1. tetragonal Sr8CrRh3O16 (I-42m): r²SCAN DOS(E_F) 0.37 per eV per atom
2. monoclinic Sc4Ga2Ge3O15 (Cc): r²SCAN atomic volume 12.1 A^3/atom
3. SiC(110) (zinc blende structure)–Ga(010) interface: r2SCAN+rVV10 with HSE06 band edges n-type Schottky barrier 0.63 eV
4. monoclinic MgCoCm2O6 (P2_1/c): r2SCAN+U (remark: One compound that might be among its lowest competing phases, Co3Cm4O10 (structure by analogy, space group P2_1/c, with 68 atoms in its primitive cell), went uncalculated, so the energy above the hull may be too low) convex hull distance ΔE_hull 34 meV/atom
5. Fe4NiPt5 (P4/mmm): r²SCAN unscreened intraband plasma energy 6.50 eV, minimum unscreened plasma energy over polarizations 5.53 eV, lowest plasmon frequency 23.29 eV, fraction of incident sunlight absorbed by an opaque specimen 35 %, daylight transmission at 10 nm thickness 15 %, spectral width of the indefinite-permittivity range 0.00 eV
6. B2 iron rhodium (Pm-3m), double counting: fixed, bands: r2scan, kelvin: 600: r2SCAN+DMFT at 600 K with a fixed double counting, paramagnetic energy gap from paramagnetic DMFT 0.0 eV, largest screened local moment along one axis from paramagnetic DMFT 2.79 μ_B, largest instantaneous local magnetic moment along one axis from DMFT 2.96 μ_B
7. CuSi (Immm): r²SCAN theoretical density 5.52 g/cm³, energy above the lowest-energy combination of other phases 128 meV/atom, cohesive energy 4.20 eV per atom, Fermi-level density of states 0.24 per eV per atom
8. AlH2SBr3 (Pmn21): r2SCAN+rVV10 enthalpy of formation -0.82 eV per atom